At the DFT-r2SCAN level, manganese iron oxide (Mn<sub>2</sub>Fe<sub>6</sub>O<sub>11</sub>) in P1 (transition: Curie) shows an energy of the disordered local moment (DLM) state above the ordered state of 145 meV per spin, a fraction of the local moment magnitude retained in the spin-disordered state of 101 % and a pressure of the spin-disordered paramagnetic state relative to the magnetically ordered state of 2.2 GPa.

At the DFT-r2SCAN level, FeO(OH) (ferric oxyhydroxide) in P1 (transition: Curie) shows an energy of the disordered local moment (DLM) state above the ordered state of 59 meV per spin, a fraction of the local moment magnitude retained in the spin-disordered state of 100 % and a pressure of the spin-disordered paramagnetic state relative to the magnetically ordered state of 0.3 GPa.

According to DFT-PBE, manganese indium arsenide (MnInAs) in P4/nmm (transition: Néel) has an energy of the disordered local moment (DLM) state above the ordered state of 133 meV per spin, a fraction of the local moment magnitude retained in the spin-disordered state of 95 % and a pressure of the spin-disordered paramagnetic state relative to the magnetically ordered state of -0.7 GPa.

At the DFT-r2SCAN level, Fe<sub>2</sub>O<sub>3</sub> (iron(III) oxide) in C2 (transition: Curie) shows an energy of the disordered local moment (DLM) state above the ordered state of 129 meV per spin, a fraction of the local moment magnitude retained in the spin-disordered state of 101 % and a pressure of the spin-disordered paramagnetic state relative to the magnetically ordered state of 2.0 GPa.